[DFT-r2SCAN] BiSc4N2S in P-6m2: principal component of the electric field gradient at the bismuth site = -68.3 ×10²¹ V/m², ηQ(Bi) = 0.00, Bi quadrupolar coupling magnitude = 697 MHz, highest NQR transition frequency for Bi = 116 MHz, principal component of the electric field gradient at the nitrogen site = 0.09 ×10²¹ V/m², ηQ(N) = 0.00
[DFT-r2SCAN] Rh4SrY in F-43m, cubic: partial DOS of Sr 4d states at EF per eV and Sr atom = 0.15, partial DOS of Y 4d states at EF per eV and Y atom = 0.22, partial DOS of Rh 4d states at EF per eV and Rh atom = 0.87
[DFT-HSE06] CsTaO3 (cesium metatantalate) in C2/m, monoclinic: κL along a at 300 K (HSE06, BTE) = 1.27 W/(m·K), lattice thermal conductivity along the b axis at 300 K from the Boltzmann transport equation with HSE06 = 1.53 W/(m·K), lattice thermal conductivity along the c axis at 300 K (BTE, HSE06) = 0.77 W/(m·K), phonon mean free path at 50% cumulative lattice thermal conductivity at 300 K (BTE, HSE06) = 5.6 nm, HSE06-BTE average κ_lat at 300 K with no isotope scattering = 1.19 W/(m·K), four-phonon scattering fraction for heat-carrying phonons at 300 K (BTE, HSE06) = 9.9 %
[r2SCAN+rVV10] C22H18O8Zn in C2, monoclinic: average Bader volume per Zn atom = 10.2 Å³, average Bader volume per H atom = 5.0 Å³, average Bader volume per C atom = 10.1 Å³, average Bader volume per O atom = 16.2 Å³
[DFT-r2SCAN] ZnGeN2 (zinc germanium dinitride) in I-42d, tetragonal, at 600 K: lattice thermal conductivity along the a axis = 27 W/(m·K), lattice contribution to the b-axis thermal conductivity = 27 W/(m·K), c-axis lattice thermal conductivity = 30 W/(m·K)
[DFT-r2SCAN] CuGe2Pt7 in I4/mmm, tetragonal: NN Pt–Ge separation = 2.52 Å, NN Pt–Cu separation = 2.76 Å, smallest platinum–platinum separation d_min = 2.76 Å
[DFT-r2SCAN] Ca2IrO6Sc in C2/m, monoclinic: cell volume per atom = 12.0 A^3/atom
[r2SCAN with HSE06 band edges] cristobalite-type boron arsenate, O vacancy (remark: further charges may be stable): zero-phonon energy for electron capture at a centre of charge +1 = 4.62 eV, Franck-Condon shift dFC for capture of an electron by a center of charge +1 = 1.20 eV, average phonon energy for electron capture in charge state +1 = 88 meV, lower bound on the electron–phonon coupling strength (Huang–Rhys S) for electron capture at defect charge +1 = 13.6, classical ΔEb for nonradiative electron capture at charge +1 = 2.43 eV, PL peak position for radiative electron capture by the +1 charge state = 3.42 eV
[DFT-PBEsol] Nb4AuSiC2 in P-6m2: cell volume per atom = 14.2 A^3/atom
[r2SCAN+rVV10] C8H4Br6 in C2/c, monoclinic: Pugh's ratio B/G = 2.41, compressional wave velocity = 2.43 km s⁻¹, sound velocity vT (shear mode) = 1.26 km s⁻¹, average sound speed v_avg = 1.41 km s⁻¹, Debye temperature (ΘD) = 163 K, minimum lattice thermal conductivity κ_min = 0.42 W/(m·K)
[DFT-r2SCAN] As4HfNi4TiZr in Pm, monoclinic: number of 5d electrons per hafnium atom in filled states = 3.2, centre of gravity of the occupied Hf 5d states with respect to the Fermi energy = -3.37 eV, number of 4d electrons per zirconium atom in filled states = 3.2, centre of gravity of the occupied Zr 4d states with respect to the Fermi energy = -3.16 eV, number of 3d electrons per titanium atom in filled states = 3.0, centre of gravity of the occupied Ti 3d states with respect to the Fermi energy = -2.29 eV
[HSEsol] ordered Mg0.25Cd0.25Zn0.5Te in I-42m, tetragonal: ε∞ = 6.70, wavenumber of the lowest optical phonon at the Γ point = 50 cm⁻¹, top of the phonon spectrum at Γ with the LO–TO correction applied = 285 cm⁻¹